We ran AM05 on F2Pb (Fm-3m, #225) and found that its unit cell volume is 208.7 Å³, its number of atoms in the cell is 12 and its volume per atom is 17.39 Å³.

When LuSb2Te2Y3 (Cm, #8) is calculated with PBEsol, the unit cell volume is 448.4 Å³ and the number of atoms in the cell is 16.

We ran rigid-ion Morse (force field) on monoclinic O2Zr and found that its volume of the conventional unit cell (Z = 4) is 141.6 Å³.

We ran N12 on CuZn3 (I4/mmm) and found that its unit cell volume (Z = 2) is 106.5 Å³.

When AlAs3In3N (R3m, #160) is calculated with GFN1-xTB (tight binding), the conventional cell volume (hexagonal axes) is 552.1 Å³ and the number of atoms in the cell is 24.

We ran r2SCAN on GaSiV6 (Pm-3, #200) and found that its cell volume (8 atoms) is 104.9 Å³ and its volume per atom is 13.11 Å³.

When Bi2HfO5SSr (P1, #1) is calculated with r2SCAN, the volume of the conventional unit cell is 178.0 Å³, the number of formula units Z is 1 and the volume per atom is 17.80 Å³.

When Nb2Pd (P4/nmm) is calculated with PET-OMAD-S (machine-learned potential), the unit cell volume is 99.69 Å³ and the number of formula units Z is 2.

We ran r2SCAN+rVV10 on Al3CuNiRu (P4mm, #99) and found that its unit cell volume is 75.72 Å³ and its number of atoms in the cell is 6.

When Mn2Sb2Yb (P-3m1, #164) is calculated with r2SCAN+rVV10, the cell volume (5 atoms) is 125.5 Å³.

When S3Se3Sn2V (P3m1, #156) is calculated with PBE+D3(BJ), the conventional cell volume is 197.9 Å³ and the number of atoms in the cell is 9.

When Ca2CuHfSe5 (Cmc21) is calculated with r2SCAN, the unit cell volume is 834.8 Å³ and the number of formula units Z is 4.